| crystal | functional | remark | result |
|---|---|---|---|
| hexagonal InGaO3(11-20) deposited on tetragonal InGaAs2(100) [zincblende (110)] | r2SCAN+rVV10 | - | work of separation 1.18 J m⁻²; shortest distance across the interface 2.10 angstrom; interface dipole Δ -0.30 eV |
| amorphous ZnO-SnO2-Al2O3-Ga2O3 (molar ratio 55.1:32.6:6.7:5.6) | r2SCAN+rVV10 | a learned potential made the glass | Cahill-Watson-Pohl minimum thermal conductivity at T = 300 K 0.99 W/mK; κ_min (Cahill-Pohl, high-T limit) 1.1 W/mK; longitudinal sound speed c_L 5.27 km/s; S-wave velocity 2.71 km/s |